The Al vacancy in AgCuAl2Se4 (I-42m, no. 121) was studied in r2SCAN with HSE06 band edges (remark: further charges may be stable), where its unpaired electrons (charge 0) equals 3, its unpaired electrons (charge -1) equals 2 and its unpaired electrons (charge -3) equals 0.00.
Within r2SCAN with HSE06 band edges, W on Sb's site in Sr3Ga3SbSi2O14 (P321) is found to have a unpaired electrons (charge +1) of 0.00, a unpaired electrons (charge 0) of 1 and a unpaired electrons (charge -1) of 2.
The S vacancy in PdGeS3 (C2/m, no. 12) (Wyck. 4i, x/a = 0.42, y/b = 0, z/c = 0.71) was studied in r2SCAN+rVV10 with HSE06 band edges, where its unpaired electrons (charge 0) equals 0.00, its unpaired electrons (charge -1) equals 1 and its unpaired electrons (charge -2) equals 0.00.
Mg-site Hf in B1 MgO was studied in r2SCAN with HSE06 band edges, where its unpaired electrons (charge +2) equals 0.00, its unpaired electrons (charge +1) equals 1 and its unpaired electrons (charge 0) equals 2.
Within r2SCAN with HSE06 band edges, the B vacancy in LiB13C2 (Imma, no. 74) (on the 4e position, fractional coordinates 0, 0.25, 0.86) (remark: further charges may be stable) is found to have a unpaired electrons (charge +1) of 0.00, a unpaired electrons (charge 0) of 1 and a unpaired electrons (charge -1) of 0.00.
An interstitial P atom in 2H-WSe2 was studied in r2SCAN+rVV10 with HSE06 band edges, where its unpaired electrons (charge +1) equals 0.00, its unpaired electrons (charge 0) equals 1 and its unpaired electrons (charge -1) equals 0.00.
Within r2SCAN+rVV10 with HSE06 band edges, Cd-site Fe in Cd4TeSeS2 (I-42m, no. 121) is found to have a unpaired electrons (charge +1) of 5 and a unpaired electrons (charge 0) of 4.
Mg-site Sc in MgInAlTe4 (I-4, no. 82) was studied in r2SCAN+rVV10 with HSE06 band edges, where its unpaired electrons (charge +1) equals 0.00, its unpaired electrons (charge 0) equals 1 and its unpaired electrons (charge -1) equals 0.00.
Within r2SCAN+rVV10 with HSE06 band edges, B-site Be in BaB2Se4 (Cccm, no. 66) (remark: further charges may be stable) is found to have a unpaired electrons (charge 0) of 1 and a unpaired electrons (charge -1) of 0.00.
Within r2SCAN with HSE06 band edges, the Li self-interstitial in Li8N2Te (I41md, no. 109) is found to have a unpaired electrons (charge +1) of 0.00 and a unpaired electrons (charge 0) of 1.
The Li vacancy in Li8Nb2O9 (P-1, no. 2) (Wyck. 2i, x/a = 0.45, y/b = 0.12, z/c = 0.26) was studied in r2SCAN with HSE06 band edges, where its unpaired electrons (charge +2) equals 1, its unpaired electrons (charge +1) equals 0.00, its unpaired electrons (charge 0) equals 1 and its unpaired electrons (charge -1) equals 0.00.
Within r2SCAN with HSE06 band edges, P on Zn's site in chalcopyrite ZnGeP2 (I-42d) is found to have a unpaired electrons (charge +3) of 0.00, a unpaired electrons (charge +2) of 1, a unpaired electrons (charge +1) of 0.00, a unpaired electrons (charge 0) of 1 and a unpaired electrons (charge -1) of 0.00.
Nb on Sn's site in SnNb2O6 (C2/c) was studied in r2SCAN with HSE06 band edges (remark: further charges may be stable), where its unpaired electrons (charge +3) equals 0.00, its unpaired electrons (charge +2) equals 1 and its unpaired electrons (charge +1) equals 2.
Within r2SCAN with HSE06 band edges, Al-site Co in CdAl4As4Se (R3m, no. 160) (site at 0 0 0.4, multiplicity 3, Wyckoff letter a) is found to have a unpaired electrons (charge +1) of 1 and a unpaired electrons (charge -1) of 3.
Bi-site Ni in rhombohedral BiI3 was studied in r2SCAN+rVV10 with HSE06 band edges, where its unpaired electrons (charge +1) equals 0.00, its unpaired electrons (charge 0) equals 1, its unpaired electrons (charge -1) equals 2, its unpaired electrons (charge -2) equals 1 and its unpaired electrons (charge -3) equals 0.00.
The N self-interstitial in Sr2NbN3 (C2/c, no. 15) was studied in r2SCAN with HSE06 band edges (remark: further charges may be stable), where its unpaired electrons (charge +3) equals 0.00, its unpaired electrons (charge +1) equals 0.00, its unpaired electrons (charge 0) equals 1, its unpaired electrons (charge -1) equals 0.00 and its unpaired electrons (charge -3) equals 0.00.